{"formula": "AlRbSi", "sg": "P6̄m2, No. 187", "xc": "DFT-HSE06", "conventional cell volume [Å³]": 91.07, "number of formula units Z": 1}
{"formula": "Zr3CoPtNiAl3", "sg": "P-6", "xc": "DFT-PBEsol", "conventional cell volume (9 atoms) [Å³]": 144.7}
{"formula": "Au₃Cs₃Sb₂", "sg": "Cmcm, No. 63", "xc": "DFT-r2SCAN", "conventional cell volume [Å³]": 1296, "number of formula units Z": 4}
{"formula": "Ir₂SrSiAs", "sg": "P4/nmm, No. 129", "xc": "DFT-r2SCAN", "conventional cell volume (Z = 2) [Å³]": 185.1}
{"formula": "Os₂Ba₆N₆O", "sg": "R3̄, No. 148", "xc": "SevenNet-0 (machine-learned potential)", "conventional cell volume (hexagonal axes, Z = 3) [Å³]": 1016, "volume per atom [Å³]": 22.59}
{"formula": "BaICl (barium chloroiodide)", "sg": "P4/nmm, No. 129", "xc": "r2SCAN+rVV10", "conventional cell volume [Å³]": 210.4, "number of formula units Z": 2, "volume per atom [Å³]": 35.07}
{"formula": "RuTiLa₂O₆", "sg": "P4/mmm, No. 123", "xc": "DFT (LDA)", "conventional cell volume (10 atoms) [Å³]": 117.4}
{"formula": "HfCu2Au2", "sg": "R-3m", "xc": "DFT-r2SCAN", "conventional cell volume (hexagonal axes, Z = 3) [Å³]": 232.2}
{"formula": "CdClI", "sg": "C2/m, No. 12", "xc": "PBEsol+D3(BJ)", "conventional cell volume (12 atoms) [Å³]": 335.4}
{"formula": "NdSeCl", "sg": "Pnma, No. 62", "xc": "r2SCAN+rVV10", "conventional cell volume [Å³]": 343.0, "number of formula units Z": 4, "volume per atom [Å³]": 28.58}
{"formula": "Co₂Sr₃O₅Br₂", "sg": "I4/mmm, No. 139", "xc": "DFT-PBEsol", "conventional cell volume (24 atoms) [Å³]": 384.6}
{"formula": "InAl₃S₄Se₂", "sg": "Cm, No. 8", "xc": "DFT-r2SCAN", "conventional cell volume [Å³]": 523.0, "number of formula units Z": 2}
{"formula": "VTa₂C₂Si", "sg": "I4mm, No. 107", "xc": "MS0", "conventional cell volume (12 atoms) [Å³]": 154.4}
{"formula": "AlInBP₃", "sg": "Pmn2₁, No. 31", "xc": "optPBE-vdW", "conventional cell volume [Å³]": 230.2, "number of formula units Z": 2}
{"formula": "GaAlIn₂O₆", "sg": "R3, No. 146", "xc": "DFT-PBEsol", "conventional cell volume (hexagonal axes) [Å³]": 319.4, "number of formula units Z": 3, "volume per atom [Å³]": 10.65}
{"formula": "V₁₂TiCa₃O₃₂", "sg": "C2/m, No. 12", "xc": "DFT-HSE06", "conventional cell volume (Z = 2) [Å³]": 1246}
{"formula": "NbFe4Pt5", "sg": "P4/mmm", "xc": "DFT-r2SCAN", "conventional cell volume (10 atoms) [Å³]": 143.8}
{"formula": "niobium tin carbide MAX phase", "xc": "HSEsol", "conventional cell volume (8 atoms) [Å³]": 122.7}
{"formula": "FePI", "sg": "Pmn21", "xc": "PBEsol+U", "conventional cell volume [Å³]": 105.0, "number of formula units Z": 2}
{"formula": "PtAg", "sg": "P4/mmm, No. 123", "xc": "optB88-vdW", "conventional cell volume (2 atoms) [Å³]": 33.63}
{"formula": "BiSb₃Te₆", "sg": "R3m, No. 160", "xc": "PBE+D3(BJ)", "conventional cell volume (hexagonal axes) [Å³]": 959.8, "number of formula units Z": 3, "volume per atom [Å³]": 31.99}
{"formula": "In₅Ag", "sg": "P4/mmm, No. 123", "xc": "DFT-HSE06", "conventional cell volume [Å³]": 148.9, "number of atoms in the cell": 6, "volume per atom [Å³]": 24.81}
{"formula": "SnNb₄C₃", "sg": "P6₃/mmc, No. 194", "xc": "PET-OMAD-S (machine-learned potential)", "conventional cell volume [Å³]": 212.0, "number of formula units Z": 2}
{"formula": "SiGe", "sg": "Imm2, No. 44", "xc": "DFT-PBE", "conventional cell volume [Å³]": 187.1, "number of formula units Z": 4}